| crystal | method | remark | 300 K thermopower [μV/K] |
|---|---|---|---|
| Ti–Zr–W–B metallic glass (32 at.% Ti, 26 at.% Zr, 24 at.% W and 18 at.% B) | r2SCAN meta-GGA | a learned potential made the glass; not converged | 3.1 |